With r²SCAN, we obtain for Sc6SiSe3S2 [C2/m] an elastic constant (C11) of 162 GPa, an elastic constant (C12) of 46.4 GPa, an elastic constant (C13) of 59.0 GPa, an elastic constant (C22) of 162 GPa, an elastic constant (C23) of 59.2 GPa and an elastic constant (C33) of 152 GPa.